Simulation summary

compound  symmetry  functional  result
InB$_{5}$P$_{6}$  R3  PET-OMat-S (machine-learned potential)  unit cell volume (hexagonal axes) 493.3 Å³; number of formula units Z 3
1T-TiS2  P-3m1  DFT (PBE)  volume of the conventional unit cell (Z = 1) 66.63 Å³; volume per atom 22.21 Å³
TiVMo$_{2}$Pd$_{2}$  Imma  r2SCAN+SOC  cell volume 360.7 Å³; number of formula units Z 4; volume per atom 15.03 Å³
RhF$_{3}$ (rhodium trifluoride)  R$\bar{3}$c  DFT (r2SCAN)  unit cell volume (hexagonal axes) 281.0 Å³; number of formula units Z 6
SnC (tin carbide)  P6$_{3}$mc  DFT-LDA  volume of the unit cell 123.5 Å³; number of formula units Z 4
CuGaO$_{3}$  Immm  DFT (r2SCAN)  unit cell volume (20 atoms) 213.8 Å³; volume per atom 10.69 Å³
MnB$_{2}$O$_{4}$  Pbcn  r2SCAN+U  unit-cell volume 285.6 Å³; number of formula units Z 4
L12 MnPt$_{3}$  Pm$\bar{3}$m  DFT (r2SCAN)  unit cell volume (Z = 1) 59.83 Å³; volume per atom 14.96 Å³
La$_{2}$Ag$_{2}$Ge$_{3}$O$_{10}$  I4/mmm  MACE-MPA-0+D3(BJ) (machine-learned potential)  conventional cell volume (Z = 2) 416.2 Å³; volume per atom 12.24 Å³
CsFeTa$_{2}$O$_{7}$  Pmc2$_{1}$  PBE+U  cell volume V 315.5 Å³; number of formula units Z 2; volume per atom 14.34 Å³
B1 magnesium selenide  -  PET-OMat-S+D3(BJ) (machine-learned potential)  cell volume V 159.6 Å³; number of formula units Z 4; volume per atom 19.95 Å³
Hg$_{2}$Mg$_{3}$ZnS$_{6}$  Cm  hybrid DFT (HSE06)  cell volume V (24 atoms) 558.9 Å³
rock-salt sodium fluoride  Fm$\bar{3}$m  DFT-LDA  unit-cell volume (Z = 4) 90.94 Å³; volume per atom 11.37 Å³
RuCo$_{2}$PtSi$_{8}$  Pmmm  MACE-MPA-0 (machine-learned potential)  conventional cell volume 171.0 Å³; number of formula units Z 1
TiMoN  Imma  DFT (PBEsol)  volume of the conventional unit cell 141.5 Å³; number of formula units Z 4
Ca2CdN2  I4/mmm  DFT (r2SCAN)  conventional cell volume (10 atoms) 171.3 Å³
B$_{2}$AlP$_{2}$As  P3m1  MS2  volume of the conventional unit cell 90.49 Å³; number of atoms in the cell 6; volume per atom 15.08 Å³
ZrNbN$_{2}$  Fd$\bar{3}$m  PET-MAD-S 1.6 (machine-learned potential)  cell volume V (64 atoms) 734.7 Å³
Nb$_{2}$Mo$_{3}$Ni$_{7}$P$_{11}$S$_{2}$  P3m1  DFT (r2SCAN)  volume of the conventional unit cell (25 atoms) 351.5 Å³; volume per atom 14.06 Å³
NbVMn2  Fm-3m  vdW-DF-C09  unit cell volume 204.6 Å³; number of formula units Z 4
CoAu7Bi4Sb12  R-3  DFT (r2SCAN)  unit cell volume (hexagonal axes, Z = 3) 1828 Å³; volume per atom 25.39 Å³
Sr$_{2}$SbNbO$_{6}$  Pmm2  DFT (PBEsol)  cell volume V 166.6 Å³; number of formula units Z 1; volume per atom 16.66 Å³
Pb2WO5  C2/m  DFT (r2SCAN)  conventional cell volume 564.8 Å³; number of formula units Z 4
SnSi2O6  C2  rVV10  cell volume 252.0 Å³; number of atoms in the cell 18
V$_{2}$Mo$_{3}$  R$\bar{3}$m  vdW-DF-cx  unit cell volume (hexagonal axes) 217.6 Å³; number of atoms in the cell 15
CaZn$_{3}$S$_{2}$Se$_{2}$  R3m  MACE-MPA-0+D3(BJ) (machine-learned potential)  unit-cell volume (hexagonal axes, Z = 3) 563.0 Å³; volume per atom 23.46 Å³
Pt$_{3}$PdGe$_{4}$  Pm  hybrid DFT (HSE06)  cell volume V 129.6 Å³; number of atoms in the cell 8
Sr$_{2}$AgAl  Amm2  BEEF-vdW  unit-cell volume 268.7 Å³; number of atoms in the cell 8; volume per atom 33.59 Å³
YAlO$_{3}$ (yttrium orthoaluminate)  R3m  PBE+D3(BJ)  conventional cell volume (hexagonal axes) 188.8 Å³; number of formula units Z 3; volume per atom 12.59 Å³
BaZnGa  P4/nmm  DFT (r2SCAN)  unit cell volume (6 atoms) 164.8 Å³; volume per atom 27.47 Å³
SrRh$_{3}$Zn$_{2}$  P6/mmm  DFT (PBEsol)  cell volume (Z = 1) 102.2 Å³; volume per atom 17.04 Å³
Zr$_{6}$SiGe$_{5}$  C2  DFT (PBEsol)  conventional cell volume 435.0 Å³; number of atoms in the cell 24